MgTi2NiPt2Zn2 [P-4m2]; r2SCAN; Ni spin moment magnitude (with SOC) 0.71 μB